First-principles data

| Compound | Space group | Functional | Result |
|---|---|---|---|
| La2YHfAs4 | P2/m, no. 10 | r2SCAN+rVV10 | energy above hull 20 meV/atom; cohesive energy 5.62 eV/atom; states at Fermi level 0.23 per eV per atom; unenhanced Sommerfeld coefficient 4.40 mJ/(mol K²); density 6.98 g/cm³; formation energy with spin-orbit coupling -1.649 eV/atom |
| RuAl | P4/mmm, no. 123 | PET-OMAD-S (machine-learned potential) | mean linear thermal expansion coefficient at 300 K 8.223 10⁻⁶/K; mean Grüneisen parameter at 300 K 1.802; heat capacity at constant pressure at 300 K 44.98 J/(mol K); entropy at 298.15 K 51.18 J/(mol K) |
| BaBi(CO3)2 | C2/c, no. 15 | r2SCAN | energy above hull 91 meV/atom; cohesive energy 5.48 eV/atom; states at Fermi level 0.019 per eV per atom; unenhanced Sommerfeld coefficient 0.5 mJ/(mol K²); density 5.15 g/cm³; formation energy with spin-orbit coupling -1.790 eV/atom |
| Ti4FePd3 | P4/mmm, no. 123 | r2SCAN | energy above hull 14 meV/atom; cohesive energy 4.92 eV/atom; states at Fermi level 0.77 per eV per atom; unenhanced Sommerfeld coefficient 14.56 mJ/(mol K²); density 7.86 g/cm³ |
| HfNb3Cr8 | P3m1, no. 156 | r2SCAN | energy above hull 144 meV/atom; cohesive energy 4.32 eV/atom; states at Fermi level 0.58 per eV per atom; unenhanced Sommerfeld coefficient 16.6 mJ/(mol K²); density 8.61 g/cm³; formation energy with spin-orbit coupling 0.141 eV/atom |
| Mn13Co2 | C2/m | PBEsol+DMFT | electronic heat capacity coefficient γ 103.30 mJ/(mol K²) |
| BaCu2Zn | Pmmn, no. 59 | r2SCAN | energy above hull 20 meV/atom; cohesive energy 2.93 eV/atom; states at Fermi level 0.58 per eV per atom; unenhanced Sommerfeld coefficient 5.44 mJ/(mol K²); density 6.12 g/cm³ |
| MgMn2GaO6 | P1 | r2SCAN+U | energy above hull 44 meV/atom; states at Fermi level 0.018 per eV per atom; unenhanced Sommerfeld coefficient 0.4 mJ/(mol K²); density 5.09 g/cm³ |
| Rb2BaLaF8 | I-4m2 | r2SCAN | energy above hull 80 meV/atom; cohesive energy 4.69 eV/atom; states at Fermi level 1.09 per eV per atom; unenhanced Sommerfeld coefficient 30.8 mJ/(mol K²); density 4.16 g/cm³ |
| Ca5Mg2 | R-3m, no. 166 | r2SCAN | energy above hull 40 meV/atom; cohesive energy 1.99 eV/atom; states at Fermi level 0.89 per eV per atom; unenhanced Sommerfeld coefficient 14.70 mJ/(mol K²); density 1.64 g/cm³ |
| ZrNiGa5 | P4/mmm | r2SCAN | energy above hull 38 meV/atom; cohesive energy 3.93 eV/atom; states at Fermi level 0.34 per eV per atom; unenhanced Sommerfeld coefficient 5.60 mJ/(mol K²); density 7.36 g/cm³ |
| SrAu8Bi3 | P3m1, no. 156 | r2SCAN | energy above hull 53 meV/atom; cohesive energy 3.20 eV/atom; states at Fermi level 0.21 per eV per atom; unenhanced Sommerfeld coefficient 6.0 mJ/(mol K²); density 14.4 g/cm³; formation energy with spin-orbit coupling -0.172 eV/atom |